With r2SCAN meta-GGA, we obtain for hexagonal YN (#194) a rms displacement along one axis at 0 K (Y) of 0.034 Å and a rms displacement along one axis at 0 K (N) of 0.056 Å.